Computed values

At the r2SCAN + SOC level, La2TiPd3Sb4 (lanthanum titanium palladium antimonide) (space group P-4m2) shows an orbital moment μ_L of Ti for spins parallel to the c axis of -0.013 μB. According to r2SCAN + SOC, the Nb-Mn-Fe compound Nb2MnFe3 (space group P63/mmc) has an orbital moment μ_L of Nb for spins parallel to the c axis of -0.007 μB and a Nb orbital moment for magnetization along the a axis of -0.006 μB. At the r2SCAN + SOC level, Co2RhPt (space group I4/mmm) shows an orbital moment μ_L of Co for spins parallel to the c axis of 0.073 μB. According to r2SCAN + SOC, CuNiPtS4 (copper nickel platinum sulfide) (space group Imma) has a Cu orbital moment for magnetization along the a axis of 0.004 μB and a Ni orbital moment for magnetization along the a axis of 0.054 μB. According to r2SCAN + SOC, CrV4Se8 (space group F-43m) has a Cr orbital moment for magnetization along the a axis of -0.007 μB and a V orbital moment for magnetization along the a axis of -0.021 μB. At the r2SCAN + SOC level, Co11Ni4 (space group P42/mnm) shows a Ni orbital moment for magnetization along the a axis of 0.035 μB. At the r2SCAN + SOC level, the Sc-Co-Ga compound ScCoGa (space group P-62m) shows an orbital moment μ_L of Sc for spins parallel to the c axis of -0.003 μB and a Sc orbital moment for magnetization along the a axis of -0.003 μB. According to r2SCAN + SOC, Mn4Ir2GaSi (manganese iridium gallium silicide) (space group P-4m2) has an orbital moment μ_L of Ga for spins parallel to the c axis of 0.002 μB, an orbital moment μ_L of Si for spins parallel to the c axis of 0.005 μB, a Ga orbital moment for magnetization along the a axis of -0.001 μB and a Si orbital moment for magnetization along the a axis of 0.000 μB.